r2SCAN run on A15 IrNb3 finished: volume of the unit cell (Z = 2) = 136.5 Å³, volume per atom = 17.06 Å³
SevenNet-l3i5 (machine-learned potential) run on rock-salt BrNa [Fm-3m, No. 225] finished: cell volume V (Z = 4) = 220.4 Å³
LDA run on BeTe [P42/mnm, No. 136] finished: cell volume V (8 atoms) = 180.0 Å³
PET-MAD-S 1.6 (machine-learned potential) run on AgGeY [P63/mmc, No. 194] finished: volume of the unit cell = 128.1 Å³, number of atoms in the cell = 6, volume per atom = 21.35 Å³
PBE+D3(BJ) run on Bi2SeTe [P3m1, No. 156] finished: volume of the unit cell = 375.6 Å³, number of formula units Z = 3
PET-OMAD-S (machine-learned potential) run on Bi8Pd3Pt [R-3, No. 148] finished: unit-cell volume (hexagonal axes, Z = 3) = 908.3 Å³
r2SCAN run on LaNaNbO6Sc [C2/m, No. 12] finished: unit cell volume = 510.8 Å³, number of atoms in the cell = 40
r2SCAN run on AgSnBi [R-3m] finished: unit cell volume (hexagonal axes) = 529.7 Å³, number of formula units Z = 6, volume per atom = 29.43 Å³
r2SCAN+rVV10 run on K2Tl3NpS6 [C2/m] finished: unit-cell volume = 669.4 Å³, number of formula units Z = 2
PBE run on TiFe3 [P4/mmm] (remark: doubtful) finished: unit cell volume (4 atoms) = 49.05 Å³, volume per atom = 12.26 Å³
r2SCAN run on HfSeTe [Pnma, No. 62] finished: unit cell volume (Z = 4) = 364.0 Å³
r2SCAN+rVV10 run on Lu3S2Se2 [C2/m, No. 12] finished: conventional cell volume = 326.8 Å³, number of atoms in the cell = 14
r2SCAN run on AgAuS3Te [P21/m, No. 11] finished: unit cell volume (Z = 2) = 280.1 Å³, volume per atom = 23.34 Å³
OFR2 run on BaLa2Mg3 [P4/mmm, No. 123] finished: volume of the conventional unit cell = 199.8 Å³, number of formula units Z = 1, volume per atom = 33.30 Å³
r2SCAN+rVV10 run on GdBi3O6 [P-1] finished: volume of the conventional unit cell = 317.4 Å³, number of formula units Z = 2
PBEsol run on MoTi4 [P21/m, No. 11] finished: volume of the unit cell = 160.9 Å³, number of formula units Z = 2
LDA run on Ag2F10MgZn3 [Cm, No. 8] finished: unit cell volume = 389.8 Å³, number of formula units Z = 2
MACE-MPA-0 (machine-learned potential) run on AgInSSe [I212121, No. 24] finished: unit-cell volume (16 atoms) = 434.6 Å³
PBEsol run on 4H-CSi finished: cell volume = 82.67 Å³, number of formula units Z = 4
Stillinger-Weber (force field) run on S3SeZn4 [P-43m, No. 215] finished: unit-cell volume = 166.5 Å³, number of formula units Z = 1
r2SCAN run on Ag3KSSe3Zr [R3m, No. 160] finished: cell volume (hexagonal axes, Z = 3) = 783.4 Å³
revTPSS run on C15 NbCr2 [Fd-3m] finished: cell volume (24 atoms) = 327.1 Å³
PBEsol run on CoNiRuV [Pmmm, No. 47] finished: unit cell volume (4 atoms) = 46.06 Å³
PBEsol run on Sr2TiHfO6 [I4/m] finished: conventional cell volume = 252.4 Å³, number of atoms in the cell = 20
r2SCAN run on Li2Mo3N6V [P6322, No. 182] finished: volume of the unit cell (24 atoms) = 222.5 Å³
HSE06 run on P4Th3 [I-43d, No. 220] finished: unit cell volume (28 atoms) = 640.9 Å³, volume per atom = 22.89 Å³
PBEsol+D3 run on GeHgO3 [R-3c, No. 167] finished: unit-cell volume (hexagonal axes) = 322.8 Å³, number of formula units Z = 6
r2SCAN run on Ga2S4Sb [I4/m, No. 87] finished: conventional cell volume = 334.5 Å³, number of formula units Z = 2, volume per atom = 23.89 Å³
r2SCAN run on AgAlSe2 [R3m, No. 160] finished: cell volume (hexagonal axes, 12 atoms) = 300.7 Å³
r2SCAN run on Cd5Mg3Si4 [P-43m, No. 215] finished: cell volume V = 257.3 Å³, number of atoms in the cell = 12
PBEsol run on Hf4Zr [I4/m, No. 87] finished: unit cell volume = 217.1 Å³, number of atoms in the cell = 10, volume per atom = 21.71 Å³
PBE run on Fe9Pt2Pd [P4/mmm] finished: conventional cell volume (Z = 1) = 156.1 Å³